First-principles data

DFT (r2SCAN) gives Y8AsP3S4 [R-3m] a shear modulus of elasticity of 61.4 GPa, a Young's modulus of 150 GPa, a Poisson's ratio (μ) of 0.22, a mass density of 4.69 g/cm³, a bulk modulus (K) of 90.8 GPa and an A$_{U}$ of 0.61.
PET-OMAD-S (machine-learned potential) predicts that Pt$_{2}$W$_{2}$NbSi$_{6}$ [Cm, No. 8] has a ΔH$_{f}$ of -0.37 eV per atom.
DFT (r2SCAN) gives Ag2MgF5 [Pbcn] an elastic tensor component C$_{11}$ of 61.5 GPa, an elastic tensor component C$_{12}$ of 30.5 GPa, an elastic tensor component C$_{13}$ of 43.4 GPa, an elastic tensor component C$_{22}$ of 34.6 GPa, an elastic tensor component C$_{23}$ of 39.4 GPa and an elastic tensor component C$_{33}$ of 62.6 GPa.
DFT (r2SCAN) predicts that Ca$_{3}$SeF$_{3}$ [R-3, No. 148] has an electron polaron coupling constant α of 3.57, an electron-polaron binding energy E$_{b}$ of 153 meV, an e⁻ polaron eff. mass of 4.9 m_e, a hole Fröhlich parameter α$_{h}$ of 5.99 and a mean energy of the longitudinal polar phonons of 40 meV.